Simulation summary

When NiAs-type titanium arsenide is calculated with PET-OMAD-S (machine-learned potential), the C44 is 126.6 GPa, the polycrystalline Poisson's ratio ν (Hill average) is 0.297, the longitudinal wave speed c_L in a polycrystal is 5.643 km s⁻¹, the aggregate shear-wave velocity V_S is 3.033 km s⁻¹ and the Debye temperature from elastic constants is 391.7 K.
When CsSbTe (P2_1/m, no. 11) is calculated with r2SCAN+rVV10, the mean atomic volume is 45.2 Å3/atom.